Simulation summary

Compound & Space group & Functional & Volume of the conventional unit cell [Å³] & Number of atoms in the cell & Volume per atom [Å³] \\
\hline
Ba$_2$ZnAgN & P4/mmm & SOGGA & 122.9 & 5 & 24.58 \\